First-principles data

compound; space group; theory; remark; result
orthorhombic Sr2USe4; Pbam; r2SCAN+rVV10; -; "cell volume 419.6 Å³; number of formula units Z 2; volume per atom 29.97 Å³"
hexagonal Nb3Te4; P63/m; r2SCAN+rVV10; -; "unit cell volume 364.1 Å³; number of formula units Z 2"
triclinic Li3Hg2In3Se3S5; P1; SevenNet-0 (machine-learned potential); -; "unit cell volume 409.7 Å³; number of formula units Z 1"
β-CuCNS; P63mc; MACE-MPA-0 (machine-learned potential); -; cell volume (8 atoms) 143.5 Å³
SiGe; Pmna; r2SCAN; -; "unit cell volume 170.9 Å³; number of atoms in the cell 8"
TaGaSi; Cmcm; r2SCAN+D4; -; "volume of the conventional unit cell 181.3 Å³; number of formula units Z 4"
hexagonal Ca2Pd6Si3; P-62m; r2SCAN; -; "unit-cell volume (Z = 1) 193.6 Å³; volume per atom 17.60 Å³"
rhombohedral In3AlTe6; R3; MS-PBEl; -; "volume of the unit cell (hexagonal axes) 939.5 Å³; number of formula units Z 3"
MgPdO2; R-3m; PBEsol; -; "cell volume (hexagonal axes) 124.0 Å³; number of formula units Z 3; volume per atom 10.33 Å³"
monoclinic K3Lu3Se2S4; C2/m; PBEsol; -; unit-cell volume (Z = 2) 607.7 Å³
hexagonal ZrCl3; P63/mcm; optB88-vdW; -; unit cell volume (8 atoms) 210.9 Å³
CdHgTe2; P-4m2; Stillinger-Weber (force field); -; "unit cell volume 135.4 Å³; number of atoms in the cell 4"
Na2AlInH8; Amm2; PBEsol; -; "cell volume V 328.7 Å³; number of atoms in the cell 24"
tetragonal K3TaNb2O9; P4mm; MACE-MPA-0 (machine-learned potential); -; volume of the conventional unit cell (15 atoms) 202.4 Å³
monoclinic SnGeSi6O16; C2/m; rigid-ion Morse (force field); -; "volume of the conventional unit cell 426.6 Å³; number of formula units Z 2"
rhombohedral TiFeO3; R-3c; MACE-MPA-0 (machine-learned potential); "not the ground state; doubtful: it relaxed to a cell whose proportions differ from the given one's by over 8%"; "unit cell volume (hexagonal axes) 342.0 Å³; number of atoms in the cell 30"